Calculated properties

formula  space group  system  functional  remark  result
orthorhombic Au5Zn2Al  No. 55  -  DFT (r2SCAN)  -  V/N 16.2 Å³ per atom
amorphous C at 3.464 g/cm³  -  -  r²SCAN+rVV10  a learned potential made the glass; the glass is under strong stress  constant-volume specific heat (harmonic approximation, 500 K) 1.15 J/g·K; constant-volume specific heat (harmonic approximation, 600 K) 1.35 J/g·K
cubic Ni2Al  No. 227  in the Ni2In lattice  SevenNet-0 (machine-learned potential)  -  lowest optical phonon frequency at Γ (imaginary shown as negative) -73.95 cm^-1
orthorhombic Hf2Ni3Rh3  No. 47  -  DFT (r2SCAN)  -  maximum atomic magnetic moment μ_max 0.55 Bohr magnetons; volume magnetization μ0M 0.19 T; Fermi-level spin polarization magnitude 41 %; energy advantage of parallel spin alignment over the best alternative arrangement 36 meV per magnetic atom
hexagonal ZnWN2  No. 194  Ce incorporated on the Zn sublattice (Ce(Zn)), in equilibrium with the host's decomposition products  r²SCAN with HSE06 band edges  further charges may be stable  ΔHf (EF = E_VBM + Eg/2) 2.19 eV
trigonal CrGa2S4  No. 164  -  rVV10  -  lowest optical phonon frequency at Γ (imaginary shown as negative) 26.29 cm^-1
tetragonal Cs3Sn2Cl7  No. 139  -  DFT (r2SCAN)  -  r²SCAN bandgap excluding SOC 1.39 eV
tetragonal CsAgCl3  No. 139  -  HSE06 + SOC  -  300 K conductivity-to-relaxation-time ratio (undoped) 100 ×10¹⁸ per Ω m s; 600 K conductivity-to-relaxation-time ratio (undoped) 100 ×10¹⁸ per Ω m s; 900 K conductivity-to-relaxation-time ratio (undoped) 100 ×10¹⁸ per Ω m s
indium(101) deposited on hafnium dihydride (101), lattice match 2  -  -  r²SCAN+rVV10  -  work per unit area to separate the interface into two free surfaces 1.80 J/m²; minimum atom–atom distance between film and substrate 2.75 Å; V_CPD 0.165 eV
orthorhombic HfSe2  No. 62  -  SevenNet-l3i5 (machine-learned potential)  -  V/N 20.8 Å³ per atom
BeZnGe2As4  I-4  -  r²SCAN shifted to the HSE06 gap  -  refractive index perpendicular to the c axis at 589 nm 4.11; refractive index n in the crystallographic c direction at λ = 589 nm 4.18
orthorhombic PbTiOF4  No. 57  -  r²SCAN+rVV10  -  ⟨V_Bader⟩(Pb) 20.4 Å^3; ⟨V_Bader⟩(Ti) 6.6 Å^3; ⟨V_Bader⟩(O) 13.3 Å^3; ⟨V_Bader⟩(F) 12.8 Å^3